When AgAl(SeO4)2 (C2/m) is calculated with DFT-HSE06, the computed Eg^dir is 4.01 eV and the computed band gap with SOC is 3.76 eV.
We ran DFT-HSE06 on CuHf₃V₈O₂₄ (P1̄, triclinic) and found that its computed Eg^dir is 2.75 eV, its crystal density is 4.85 g/cm^3 and its decomposition energy (negative if stable) is 40 meV atom⁻¹.
When Ba₂PuTcO₆ (Fm3̄m, cubic) is calculated with DFT-HSE06, the computed Eg^dir is 2.76 eV.
When Li₄MgSeO₆ (C2, monoclinic) is calculated with DFT-HSE06, the computed Eg^dir is 4.99 eV and the computed band gap with SOC is 4.68 eV.
We ran DFT-r2SCAN on RhPTe (P2₁3, cubic) and found that its computed Eg^dir is 1.29 eV and its computed band gap with SOC is 0.80 eV.
We ran r2SCAN+U on AlCrF6 (P-31c) and found that its computed Eg^dir is 4.15 eV.
We ran DFT-HSE06 on Ba2TeS (R-3m) and found that its computed Eg^dir is 2.69 eV, its computed band gap with SOC is 2.08 eV and its computed minimum vertical band gap in the presence of SOC is 2.55 eV.
We ran DFT-HSE06 on KLi₂PSe₄ (I4̄2m, tetragonal) and found that its computed Eg^dir is 2.31 eV and its computed band gap with SOC is 2.26 eV.
We ran DFT-HSE06 on RbTbTe₂ (R3̄m, rhombohedral) (remark: 4f levels left out) and found that its computed Eg^dir is 2.96 eV.
We ran DFT-HSE06 on Li2BeCl4 (I-42m) and found that its computed Eg^dir is 7.70 eV and its computed band gap with SOC is 7.61 eV.
When NaHgMnCl₅ (C2/c, monoclinic) is calculated with DFT-HSE06, the computed Eg^dir is 3.22 eV and the computed band gap with SOC is 3.20 eV.
When C₁₀H₁₀N₄O (Cc, monoclinic) is calculated with DFT-HSE06, the computed Eg^dir is 3.29 eV and the computed band gap with SOC is 3.29 eV.
We ran DFT-HSE06 on C16H16ClNO2S2 (Pc) and found that its computed Eg^dir is 3.00 eV and its computed band gap with SOC is 2.93 eV.
We ran DFT-HSE06 on Mg₂Cd₃Se₅ (I4̄m2, tetragonal) and found that its computed Eg^dir is 2.19 eV, its computed band gap with SOC is 2.06 eV, its crystal density is 4.64 g/cm^3 and its decomposition energy (negative if stable) is 4 meV atom⁻¹.
When Rb3MnSc3S8 (R-3m) is calculated with DFT-HSE06, the computed Eg^dir is 1.18 eV.
When Be2Sn2AsP3 (C2) is calculated with DFT-HSE06, the computed Eg^dir is 1.61 eV, the computed band gap with SOC is 1.44 eV and the computed minimum vertical band gap in the presence of SOC is 1.58 eV.